Simulation summary

We ran r2SCAN meta-GGA on Ir₃VY₂ (R-3m, no. 166) and found that its modulus of elasticity in shear is 75.2 GPa, its modulus of elasticity is 199 GPa, its ν is 0.32, its density is 12.6 g/cm³, its K is 186 GPa and its A^U is 0.84.

We ran r2SCAN meta-GGA on ThCr2Si2-type As₂BaRu₂ (I4/mmm, no. 139) and found that its modulus of elasticity in shear is 41.8 GPa, its modulus of elasticity is 108 GPa, its ν is 0.29, its density is 7.57 g/cm³, its K is 79.9 GPa and its A^U is 1.1.

When Pd₂SnSr₂ (Fdd2, no. 43) is calculated with r2SCAN meta-GGA, the modulus of elasticity in shear is 23 GPa and the modulus of elasticity is 59 GPa.

We ran r²SCAN+rVV10 on CsF₈OP (P2₁/m, no. 11) and found that its modulus of elasticity in shear is 3 GPa and its modulus of elasticity is 9 GPa.